Calculated properties

At the isotropic Eliashberg theory in r2SCAN level, Er2NiSn6 (Cmmm) shows a superconducting temperature by isotropic Eliashberg theory in r2SCAN of 0.0 K.